Simulation summary

1. Ba₄CuGa₄ (space group No. 137): r2SCAN meta-GGA states at the Fermi level per eV per atom of its element (Ba 5d) 0.36, states at the Fermi level per eV per atom of its element (Cu 3d) 0.023, states at the Fermi level per eV per atom of its element (Ga 4s) 0.007, states at the Fermi level per eV per atom of its element (Ga 4p) 0.12
2. KGa(SeO₃)₂ (space group No. 62): r2SCAN meta-GGA energy of formation -1.41 eV/atom
3. alpha-Y₂NCl₃: r2SCAN meta-GGA gap slope with pressure -1.1 meV/GPa, computed gap slope with log volume 0.07 eV, computed least direct gap slope with log volume -0.04 eV, hydrostatic bulk modulus 64.0 GPa
4. Cs₃TeO₄F (space group No. 215): SevenNet-l3i5+D3(BJ) (machine-learned potential) longitudinal speed of sound in a polycrystal 2.930 km/s, transverse speed of sound in a polycrystal 1.474 km/s, elastic Debye temperature 165.0 K
5. LiCe₂Ag₃S₆ (space group No. 12): r2SCAN meta-GGA band centre from the valence band top (filled shells, S 3p) -2.60 eV
6. Ag₂Mn₃(P₂O₇)₂ (space group No. 2): r2SCAN+U shifted to the HSE06 gap refractive index at long wavelengths 1.75, electronic permittivity 3.05, refractive index at 589 nm 1.77, birefringence at long wavelengths 0.027, birefringence at 589 nm 0.029, Abbe number 52
7. rhombohedral AgBiSe2 (space group R-3m): r2SCAN meta-GGA bulk modulus 61 GPa
8. K₂AuP (space group No. 63): r2SCAN meta-GGA computed least direct gap 1.14 eV
9. AuTe2Br (space group Cm): HSE06 hybrid DFT computed band gap 0.00 eV
10. SrMgIrGe2 (space group I-4m2), Sb substituting for Ge, 1 in 10: PET-OMAD-S (machine-learned potential) substitution energy -0.01 eV
11. Pb3SnTe4 (space group P4/mmm): HSE06+SOC undoped Seebeck coefficient (a, 300 K) -54 μV/K, undoped Seebeck coefficient (a, 600 K) -39 μV/K, undoped Seebeck coefficient (a, 900 K) -22 μV/K, undoped Seebeck coefficient (c, 300 K) -11 μV/K, undoped Seebeck coefficient (c, 600 K) -18 μV/K, undoped Seebeck coefficient (c, 900 K) -18 μV/K
12. Mo₂BC (space group No. 63): rVV10 volume 10.6 Å³/atom